Calculations on MgHg5SSe5 in Cm with SevenNet-0 (machine-learned potential) yield a volume of the unit cell of 658.2 Å³ and a number of atoms in the cell of 24. Calculations on ScLi$_{3}$ in Immm with DFT (PBEsol) yield a cell volume V of 161.7 Å³, a number of atoms in the cell of 8 and a volume per atom of 20.21 Å³. With DFT (PBEsol), we obtain for AgAlTe2 in I-42d a unit cell volume of 478.2 Å³ and a number of formula units Z of 4. Calculations on Au5InS4 in P-1 with DFT (PBEsol) yield a cell volume of 214.6 Å³, a number of formula units Z of 1 and a volume per atom of 21.46 Å³. Calculations on Pt$_{4}$W in I4/m with HSE03 yield a cell volume V of 150.9 Å³ and a number of formula units Z of 2. Calculations on ordered In$_{0.75}$Ga$_{0.25}$As$_{0.75}$Sb$_{0.25}$ in R3m with HSE06 hybrid DFT yield a conventional cell volume (hexagonal axes) of 686.5 Å³ and a number of atoms in the cell of 24. With r2SCAN meta-GGA, we obtain for PtRh$_{5}$ in P4/mmm a cell volume V (Z = 1) of 83.88 Å³. Calculations on Al$_{6}$Cu$_{3}$Pt in P3m1 with PET-OMat-S (machine-learned potential) yield a volume of the unit cell (Z = 1) of 153.1 Å³. With r2SCAN meta-GGA, we obtain for AlSbO4 in I41md a cell volume (24 atoms) of 245.0 Å³. With r2SCAN meta-GGA, we obtain for Rb2NaAlCl6 in Fm-3m a volume of the conventional unit cell (Z = 4) of 1025 Å³. With DFT (PBEsol), we obtain for ordered Sn$_{0.5}$Ge$_{0.5}$TeS in C2 a volume of the unit cell (12 atoms) of 365.7 Å³. With r2SCAN meta-GGA, we obtain for Na2ZnGeO4 in Pc a unit cell volume (16 atoms) of 211.7 Å³. With PET-OMat-S (machine-learned potential), we obtain for CdSb$_{2}$ in I4$_{1}$22 a cell volume V of 396.5 Å³ and a number of formula units Z of 4. Calculations on MgKSb in P4/nmm with DFT (PBE) yield a conventional cell volume (6 atoms) of 195.4 Å³. With r2SCAN+rVV10, we obtain for La2Ni2Te5 in C2 a unit-cell volume (36 atoms) of 994.7 Å³ and a volume per atom of 27.63 Å³. Calculations on stillwellite-type BaBAsO$_{5}$ with r2SCAN meta-GGA yield a cell volume V (24 atoms) of 330.5 Å³.